{"formula": "orthorhombic MgSiP2", "sg": "Pna21", "case": "phosphorus-on-silicon antisite defect (PSi)", "xc": "r2SCAN with HSE06 band edges", "remark": "further charges may be stable", "ZPL for capture of a valence-band hole (initial charge state -1) [eV]": 1.76, "E_rel (h⁺ capture at q = -1) [eV]": 0.98, "average phonon energy ⟨ħω⟩ for hole trapping at a defect of charge -1 [meV]": 15, "lower bound on the electron–phonon coupling strength (Huang–Rhys S) for hole capture at defect charge -1": 64.2, "classical hole capture barrier (q = -1) [eV]": 0.16, "photoluminescence peak energy for radiative recombination of a valence-band hole with the defect in charge state -1 [eV]": 0.78}
{"formula": "trigonal CoCu", "sg": "P-3m1", "xc": "DFT-PBEsol", "formation energy [eV atom⁻¹]": 0.05}
{"formula": "triclinic Ca3Mg2Fe(CO3)6", "sg": "P-1", "case": "at 300 K", "xc": "r2SCAN+U", "lattice thermal conductivity along the a axis [W/(m·K)]": 4.7, "κ_L,b [W/(m·K)]": 4.3, "lattice thermal conductivity κ_l in the c direction [W/(m·K)]": 4.3}
{"formula": "TiMnAs2", "sg": "P-3m1", "xc": "DFT-r2SCAN", "Re ε_r at 633 nm wavelength": 2.6, "absorptive part ε_2 of the complex permittivity for 633 nm light": 18}
{"formula": "rhombohedral Bi4Te3Se3", "sg": "R3m", "case": "electron transport", "xc": "HSE06 + spin-orbit coupling", "thermopower at 900 K for a doping level of 1e+20 cm⁻³ [μV/K]": -119}
{"formula": "monoclinic Ba2SiTe4", "sg": "P21/m", "xc": "DFT-r2SCAN", "G [GPa]": 11, "E [GPa]": 28}
{"formula": "tetragonal YSc4Ga5", "sg": "P4/mmm", "xc": "DFT-r2SCAN", "imaginary part of the interband dielectric function at 0.5 eV": 18, "imaginary part of the interband dielectric function at 0.75 eV": 19, "imaginary part of the interband dielectric function at 1 eV": 30, "imaginary part of the interband dielectric function at 1.25 eV": 41, "imaginary part of the interband dielectric function at 1.5 eV": 36, "imaginary part of the interband dielectric function at 2 eV": 26}
{"formula": "InAlSb2", "sg": "P-4m2", "xc": "r2SCAN+rVV10", "G [GPa]": 26.8, "E [GPa]": 68.5, "Poisson's ratio ν": 0.28, "D_calc [g/cm3]": 5.04, "incompressibility K [GPa]": 51.6, "universal anisotropy": 0.52}
{"formula": "orthorhombic AuZn3", "sg": "Pmm2", "xc": "DFT-PBEsol", "formation energy [eV atom⁻¹]": -0.14, "measured": "AuZn3 (Pm-3n): formation enthalpy = -93.8 kJ/mol, or -0.243 eV/atom (298 K)"}
{"formula": "α-HIO3", "xc": "r2SCAN+rVV10", "vibrational contribution to the free energy at 50 K [meV per atom]": 111, "vibrational contribution to the free energy at 100 K [meV per atom]": 109, "vibrational contribution to the free energy at 200 K [meV per atom]": 99, "vibrational contribution to the free energy at 298 K [meV per atom]": 83, "vibrational contribution to the free energy at 1000 K [meV per atom]": -157}
{"formula": "rhombohedral Pb2Mn3O8", "sg": "R-3m", "xc": "r2SCAN+rVV10", "sliding energy barrier [meV/Å²]": 8.07, "sliding barrier ΔE_slide (larger value if there are two inequivalent gaps) [meV/Å²]": 8.07}
{"formula": "CaCu5-type YFe5", "xc": "r2SCAN+DMFT at 600 K with a fixed double counting", "minimum of the magnetic-ion character at the VBM and at the CBM (DMFT, 0 if gapless or if the gap is set by a wide band) [%]": 0.00, "mean persistent Fe moment (DMFT) [μ_B]": 1.48}